Computed values

With r2SCAN+rVV10, we obtain for trigonal magnesium bismuthide a splitting of the top two valence bands of 0.22 eV.
With BEEF-vdW, we obtain for tetragonal Ni3Rh5 (space group P4/mmm, No. 123) (remark: doubtful: it includes the strain energy of another functional's geometry) a ΔHf of 0.1 eV per atom.
With r2SCAN+rVV10, we obtain for tetragonal Ag2BaSb2 (space group P4/nmm, No. 129) an interband part of Im ε(ω) at a photon energy of 3 eV of 15 and an interband part of Im ε(ω) at a photon energy of 5 eV of 7.1.
Calculations on rhombohedral C18H48GeSi3Sn (space group R3, No. 146) with r2SCAN+rVV10 yield a ΔE_hull of 72 meV/atom, a cohesive energy of the solid of 4.02 eV per atom, a theoretical density of 1.36 g/cm³ and a SOC-corrected formation energy of -0.173 eV per atom.
With r2SCAN, we obtain for the (110) surface of PtSnTe (space group P213) (ending in 2 Te over Pt2SnTe and, on the other side, ending in Pt2SnTe over 2 Sn) an average surface energy of the two slab faces of 1.03 J m-2 and a mean tensile surface stress τ (in-plane average) of 0.0 N/m.
With PBEsol, we obtain for orthorhombic Bi2CaSr2 (space group Cmc21, No. 36) (+3% biaxial strain in the (001) plane, other dimensions held) an energy difference ΔE with respect to the unstrained lattice of 14.12 meV/atom and a mean in-plane stress (negative in compression) of 2.066 GPa.
With PBEsol+DMFT at 600 K with a fixed double counting, paramagnetic, we obtain for orthorhombic Cr4S12VW (space group Amm2, No. 38) (double counting: fixed, bands: pbesol, kelvin: 600) a charge gap of the paramagnetic DMFT solution of 0.0 eV, a m*/m_band (DMFT) of 1.53, a Sommerfeld coefficient γ per formula unit from DMFT of 18.8 mJ/(mol K²), a long-time local moment from DMFT of 0.57 μ_B and a maximum instantaneous local moment along a single axis (DMFT) of 2.06 μ_B.
With r2SCAN, we obtain for Pd13Tl9 (space group P-3m1) a CIELAB lightness of 81, a CIELAB a* of 1, a CIE 1976 b* coordinate of 7 and a C*ab of 7.